Calculated properties

r2SCAN gives Pt2AuGa2 (#127) a states at the Fermi level of 0.21 per eV per atom.
r2SCAN predicts that Hf6C2ON3 (#12) has a states at the Fermi level of 0.21 per eV per atom.
r2SCAN predicts that TiPd3Al2 (#123) has a states at the Fermi level of 0.57 per eV per atom.
r2SCAN gives LaRh3Bi (Imma) a states at the Fermi level of 0.44 per eV per atom.
r2SCAN predicts that Y2RhZn6 (#164) has a states at the Fermi level of 0.57 per eV per atom.
r2SCAN gives monoclinic ReO2 a states at the Fermi level of 0.091 per eV per atom.
r2SCAN gives PaFe2B6 (#71) a states at the Fermi level of 0.32 per eV per atom.
r2SCAN predicts that HfTaN (#129) has a states at the Fermi level of 0.44 per eV per atom.
r2SCAN predicts that Y2PtAl (#11) has a states at the Fermi level of 0.66 per eV per atom.
r2SCAN gives Sc2Co3Zn (R-3m) a states at the Fermi level of 0.61 per eV per atom.
r²SCAN+rVV10 gives YbCmSe3 (#63) a states at the Fermi level of 0.62 per eV per atom.
r2SCAN gives LiHfAu (#129) a states at the Fermi level of 0.57 per eV per atom.
r2SCAN predicts that La13Sc3 (#38) has a states at the Fermi level of 1.36 per eV per atom.
r2SCAN predicts that IrCuSn4 (#141) has a states at the Fermi level of 0.29 per eV per atom.
r2SCAN gives SrPdCuSb2 (#129) a states at the Fermi level of 0.34 per eV per atom.
r2SCAN predicts that WRu4Ga3 (#166) has a states at the Fermi level of 0.31 per eV per atom.
r2SCAN predicts that monoclinic PdBi2 has a states at the Fermi level of 0.36 per eV per atom.
r²SCAN+rVV10 predicts that Y2IrTe (R3m) has a states at the Fermi level of 0.64 per eV per atom.
r2SCAN predicts that LaCoGaN (P4/nmm) has a states at the Fermi level of 0.38 per eV per atom.
r2SCAN predicts that La3NiGa8Al2 (#47) has a states at the Fermi level of 0.26 per eV per atom.
r2SCAN predicts that Pd5Pt7 (#12) has a states at the Fermi level of 1.38 per eV per atom.
r2SCAN gives Sr2Cu3AuSn4 (#115) a states at the Fermi level of 0.37 per eV per atom.
r²SCAN+rVV10 predicts that La2MgN (#160) has a states at the Fermi level of 0.37 per eV per atom.
r2SCAN predicts that Mg3Ni2Si (#227) has a states at the Fermi level of 0.42 per eV per atom.
r2SCAN predicts that Ra4LuIr3O12 (#166) has a states at the Fermi level of 0.37 per eV per atom.
r2SCAN predicts that Sr3FeN3 (P63/m) has a states at the Fermi level of 0.029 per eV per atom.
r2SCAN predicts that Sr3Au4Sn4 (#71) has a states at the Fermi level of 0.40 per eV per atom.
r2SCAN predicts that BaRh3B2 (P6/mmm) has a states at the Fermi level of 0.29 per eV per atom.
r2SCAN gives TiV6Ga (#38) a states at the Fermi level of 0.84 per eV per atom.
r²SCAN+rVV10 predicts that Rb2TlTeSe (#11) has a states at the Fermi level of 0.12 per eV per atom.
r²SCAN+rVV10 gives SrCaNiGa (R3m) a states at the Fermi level of 0.85 per eV per atom.
r2SCAN predicts that Ho5S7 (#12) has a states at the Fermi level of 0.11 per eV per atom.